Computed values

| Crystal | Space group | Method | Calculated band gap Eg [eV] |
|---|---|---|---|
| TlK2AsF6 | #146 | DSH | 7.49 |